r2SCAN meta-GGA predicts that BaY6Si3B6O24F2 in P3m1 has a lattice vibrational free energy at 50 K of 94 meV per atom, a lattice vibrational free energy at 100 K of 93 meV per atom, a lattice vibrational free energy at 200 K of 87 meV per atom, a lattice vibrational free energy at 298 K of 75 meV per atom, a lattice vibrational free energy at 600 K of 8 meV per atom and a lattice vibrational free energy at 1000 K of -133 meV per atom.
r2SCAN meta-GGA gives Mg3CdO4 in Cmmm a lattice vibrational free energy at 50 K of 63 meV per atom, a lattice vibrational free energy at 100 K of 62 meV per atom, a lattice vibrational free energy at 200 K of 55 meV per atom, a lattice vibrational free energy at 298 K of 40 meV per atom, a lattice vibrational free energy at 600 K of -42 meV per atom and a lattice vibrational free energy at 1000 K of -207 meV per atom.
r2SCAN meta-GGA predicts that CaGa₂O₄ in Fd3̄m has a lattice vibrational free energy at 50 K of 65 meV per atom, a lattice vibrational free energy at 100 K of 63 meV per atom, a lattice vibrational free energy at 200 K of 55 meV per atom, a lattice vibrational free energy at 298 K of 39 meV per atom, a lattice vibrational free energy at 600 K of -45 meV per atom and a lattice vibrational free energy at 1000 K of -213 meV per atom.
r2SCAN meta-GGA gives PdAu₂O₄ in P4/ncc a lattice vibrational free energy at 50 K of 64 meV per atom, a lattice vibrational free energy at 100 K of 62 meV per atom, a lattice vibrational free energy at 200 K of 51 meV per atom, a lattice vibrational free energy at 298 K of 32 meV per atom, a lattice vibrational free energy at 600 K of -61 meV per atom and a lattice vibrational free energy at 1000 K of -241 meV per atom.